First-principles data

Compound	Symmetry	Theory	Magnetic moment per formula unit [μB]
intermetallic Rb₂In₃	I4/mmm	r2SCAN	0.00
AgBi₃O₆ (silver bismuth oxide)	P2/m	r2SCANh	0.00